Simulation summary

[r2SCAN+SOC] Sr2Cu2ZnO2Se2 (I4/mmm), electrons: Seebeck coefficient at 300 K (doping 1e+18 per cm³) = -277 μV/K, Seebeck coefficient at 300 K (doping 1e+19 per cm³) = -110 μV/K, Seebeck coefficient at 300 K (doping 1e+20 per cm³) = -30 μV/K
[HSE06+SOC] monoclinic F13 Hf2 Na5 (#12), free holes (remark: The holes are so heavy that they may hop rather than move in bands, which the calculation assumes): Seebeck coefficient at 300 K (doping 1e+18 per cm³) = 785 μV/K, Seebeck coefficient at 300 K (doping 1e+19 per cm³) = 586 μV/K, Seebeck coefficient at 300 K (doping 1e+20 per cm³) = 388 μV/K, Seebeck coefficient at 300 K (doping 1e+21 per cm³) = 186 μV/K
[r2SCAN+SOC] ReNCl4 (I4), holes (remark: The undoped crystal's own electrons and holes change the coefficient by 10 μV/K or more up to 10¹⁹ per cm³ at 900 K, and the second set's often at heavier doping and lower temperature too. Those values hang on the gap, and on giving electrons and holes the same relaxation time. r2SCAN usually makes a gap too narrow. HSE06 gives these bands a gap of 1.87 eV): Seebeck coefficient at 300 K (doping 1e+18 per cm³) = 718 μV/K, Seebeck coefficient at 300 K (doping 1e+19 per cm³) = 520 μV/K, Seebeck coefficient at 300 K (doping 1e+20 per cm³) = 326 μV/K, Seebeck coefficient at 300 K (doping 1e+21 per cm³) = 161 μV/K
[HSE06+SOC] orthorhombic La3 N2 Sb1 (#59), free holes: Seebeck coefficient at 300 K (doping 1e+18 per cm³) = 420 μV/K, Seebeck coefficient at 300 K (doping 1e+19 per cm³) = 233 μV/K, Seebeck coefficient at 300 K (doping 1e+20 per cm³) = 81 μV/K
[r2SCAN+SOC] monoclinic Al7 Ga1 N8 (#8), n-type conduction: Seebeck coefficient at 300 K (doping 1e+18 per cm³) = -340 μV/K, Seebeck coefficient at 300 K (doping 1e+19 per cm³) = -157 μV/K, Seebeck coefficient at 300 K (doping 1e+20 per cm³) = -43 μV/K
[HSE06+SOC] Hg2GeO4 (Fddd), electrons: Seebeck coefficient at 300 K (doping 1e+18 per cm³) = -379 μV/K, Seebeck coefficient at 300 K (doping 1e+19 per cm³) = -190 μV/K, Seebeck coefficient at 300 K (doping 1e+20 per cm³) = -57 μV/K
[r2SCAN+SOC] δ-Al(OH)3, free holes (remark: The holes are so heavy that they may hop rather than move in bands, which the calculation assumes): Seebeck coefficient at 300 K (doping 1e+18 per cm³) = 824 μV/K, Seebeck coefficient at 300 K (doping 1e+19 per cm³) = 625 μV/K, Seebeck coefficient at 300 K (doping 1e+20 per cm³) = 428 μV/K, Seebeck coefficient at 300 K (doping 1e+21 per cm³) = 233 μV/K
[r2SCAN+SOC] β-V2O5 (P21/m), electrons: Seebeck coefficient at 300 K (doping 1e+18 per cm³) = -592 μV/K, Seebeck coefficient at 300 K (doping 1e+19 per cm³) = -394 μV/K, Seebeck coefficient at 300 K (doping 1e+20 per cm³) = -198 μV/K, Seebeck coefficient at 300 K (doping 1e+21 per cm³) = -63 μV/K
[HSE06+SOC] monoclinic O5 Sb1 V1 (#15), free holes: Seebeck coefficient at 300 K (doping 1e+18 per cm³) = 734 μV/K, Seebeck coefficient at 300 K (doping 1e+19 per cm³) = 535 μV/K, Seebeck coefficient at 300 K (doping 1e+20 per cm³) = 339 μV/K, Seebeck coefficient at 300 K (doping 1e+21 per cm³) = 152 μV/K
[r2SCAN+SOC] tetragonal Ca1 F1 Sb1 Zn1 (#129), free holes (remark: The undoped crystal's own electrons and holes change the coefficient by 10 μV/K or more up to 10¹⁹ per cm³ at 600 K and up to 10¹⁹ at 900 K, and the second set's often at heavier doping and lower temperature too. Those values, of which some even have their sign reversed, hang on the gap, and on giving electrons and holes the same relaxation time. r2SCAN usually makes a gap too narrow. HSE06 gives these bands a gap of 0.76 eV): Seebeck coefficient at 300 K (doping 1e+18 per cm³) = 476 μV/K, Seebeck coefficient at 300 K (doping 1e+19 per cm³) = 281 μV/K, Seebeck coefficient at 300 K (doping 1e+20 per cm³) = 139 μV/K, Seebeck coefficient at 300 K (doping 1e+21 per cm³) = 58 μV/K
[r2SCAN+SOC] cubic Al1 O3 Pr1 (#221), n-type conduction: Seebeck coefficient at 300 K (doping 1e+18 per cm³) = -440 μV/K, Seebeck coefficient at 300 K (doping 1e+19 per cm³) = -247 μV/K, Seebeck coefficient at 300 K (doping 1e+20 per cm³) = -88 μV/K, Seebeck coefficient at 300 K (doping 1e+21 per cm³) = -22 μV/K
[r2SCAN+SOC] triclinic B4 Bi1 H3 O9 (#2), n-type conduction (remark: The electrons are so heavy that they may hop rather than move in bands, which the calculation assumes): Seebeck coefficient at 300 K (doping 1e+18 per cm³) = -677 μV/K, Seebeck coefficient at 300 K (doping 1e+19 per cm³) = -479 μV/K, Seebeck coefficient at 300 K (doping 1e+20 per cm³) = -283 μV/K, Seebeck coefficient at 300 K (doping 1e+21 per cm³) = -100 μV/K
[r2SCAN+SOC] orthorhombic Ag3 Li1 O2 (#72), free holes (remark: The undoped crystal's own electrons and holes change the coefficient by 10 μV/K or more up to 10¹⁸ per cm³ at 900 K, and the second set's often at heavier doping and lower temperature too. Those values hang on the gap, and on giving electrons and holes the same relaxation time. r2SCAN usually makes a gap too narrow. HSE06 gives these bands a gap of 1.83 eV): Seebeck coefficient at 300 K (doping 1e+18 per cm³) = 481 μV/K, Seebeck coefficient at 300 K (doping 1e+19 per cm³) = 288 μV/K, Seebeck coefficient at 300 K (doping 1e+20 per cm³) = 129 μV/K, Seebeck coefficient at 300 K (doping 1e+21 per cm³) = 70 μV/K
[r2SCAN+SOC] KSn2Cl5 (I4/mcm), holes: Seebeck coefficient at 300 K (doping 1e+18 per cm³) = 652 μV/K, Seebeck coefficient at 300 K (doping 1e+19 per cm³) = 454 μV/K, Seebeck coefficient at 300 K (doping 1e+20 per cm³) = 257 μV/K, Seebeck coefficient at 300 K (doping 1e+21 per cm³) = 76 μV/K
[HSE06+SOC] orthorhombic B1 Cs1 Na2 O3 (#59), free holes: Seebeck coefficient at 300 K (doping 1e+18 per cm³) = 732 μV/K, Seebeck coefficient at 300 K (doping 1e+19 per cm³) = 534 μV/K, Seebeck coefficient at 300 K (doping 1e+20 per cm³) = 338 μV/K, Seebeck coefficient at 300 K (doping 1e+21 per cm³) = 159 μV/K
[HSE06+SOC] tetragonal Ca2 F6 Sr1 (#139), free holes: Seebeck coefficient at 300 K (doping 1e+18 per cm³) = 764 μV/K, Seebeck coefficient at 300 K (doping 1e+19 per cm³) = 565 μV/K, Seebeck coefficient at 300 K (doping 1e+20 per cm³) = 369 μV/K, Seebeck coefficient at 300 K (doping 1e+21 per cm³) = 188 μV/K
[r2SCAN+SOC] K2PtC2 (P-3m1), electrons (remark: The undoped crystal's own electrons and holes change the coefficient by 10 μV/K or more up to 10¹⁸ per cm³ at 600 K and up to 10¹⁹ at 900 K, and the second set's often at heavier doping and lower temperature too. Those values hang on the gap, and on giving electrons and holes the same relaxation time. r2SCAN usually makes a gap too narrow. HSE06 gives these bands a gap of 1.32 eV): Seebeck coefficient at 300 K (doping 1e+18 per cm³) = -471 μV/K, Seebeck coefficient at 300 K (doping 1e+19 per cm³) = -277 μV/K, Seebeck coefficient at 300 K (doping 1e+20 per cm³) = -110 μV/K, Seebeck coefficient at 300 K (doping 1e+21 per cm³) = -31 μV/K
[r2SCAN+SOC] BaH2SiP4O14 (P-1), holes (remark: The holes are so heavy that they may hop rather than move in bands, which the calculation assumes): Seebeck coefficient at 300 K (doping 1e+18 per cm³) = 765 μV/K, Seebeck coefficient at 300 K (doping 1e+19 per cm³) = 567 μV/K, Seebeck coefficient at 300 K (doping 1e+20 per cm³) = 368 μV/K, Seebeck coefficient at 300 K (doping 1e+21 per cm³) = 166 μV/K
[r2SCAN+SOC] orthorhombic KCdF3, free holes: Seebeck coefficient at 300 K (doping 1e+18 per cm³) = 717 μV/K, Seebeck coefficient at 300 K (doping 1e+19 per cm³) = 518 μV/K, Seebeck coefficient at 300 K (doping 1e+20 per cm³) = 320 μV/K, Seebeck coefficient at 300 K (doping 1e+21 per cm³) = 126 μV/K
[r2SCAN+SOC] LiNbO3-type PbZnO3 (R3c), holes (remark: The undoped crystal's own electrons and holes change the coefficient by 10 μV/K or more up to 10¹⁹ per cm³ at 300 K, up to 10²⁰ at 600 K and up to 10²¹ at 900 K, and the second set's often at heavier doping and lower temperature too. Those values, of which some even have their sign reversed, hang on the gap, and on giving electrons and holes the same relaxation time. r2SCAN usually makes a gap too narrow. HSE06 gives these bands a gap of 1.19 eV): Seebeck coefficient at 300 K (doping 1e+18 per cm³) = 115 μV/K, Seebeck coefficient at 300 K (doping 1e+19 per cm³) = 525 μV/K, Seebeck coefficient at 300 K (doping 1e+20 per cm³) = 345 μV/K, Seebeck coefficient at 300 K (doping 1e+21 per cm³) = 167 μV/K
[HSE06+SOC] beta-cryolite (Na3AlF6) (#71), n-type conduction: Seebeck coefficient at 300 K (doping 1e+18 per cm³) = -425 μV/K, Seebeck coefficient at 300 K (doping 1e+19 per cm³) = -233 μV/K, Seebeck coefficient at 300 K (doping 1e+20 per cm³) = -79 μV/K
[r2SCAN+SOC] monoclinic NaBr·2H2O (#14), n-type conduction: Seebeck coefficient at 300 K (doping 1e+18 per cm³) = -385 μV/K, Seebeck coefficient at 300 K (doping 1e+19 per cm³) = -196 μV/K, Seebeck coefficient at 300 K (doping 1e+20 per cm³) = -60 μV/K
[HSE06+SOC] Li5GaS4 (P21/m), electrons: Seebeck coefficient at 300 K (doping 1e+18 per cm³) = -422 μV/K, Seebeck coefficient at 300 K (doping 1e+19 per cm³) = -230 μV/K, Seebeck coefficient at 300 K (doping 1e+20 per cm³) = -79 μV/K, Seebeck coefficient at 300 K (doping 1e+21 per cm³) = -38 μV/K
[r2SCAN+SOC] Lu2WO6 (P2/c), holes (remark: The holes are so heavy that they may hop rather than move in bands, which the calculation assumes): Seebeck coefficient at 300 K (doping 1e+18 per cm³) = 800 μV/K, Seebeck coefficient at 300 K (doping 1e+19 per cm³) = 602 μV/K, Seebeck coefficient at 300 K (doping 1e+20 per cm³) = 403 μV/K, Seebeck coefficient at 300 K (doping 1e+21 per cm³) = 202 μV/K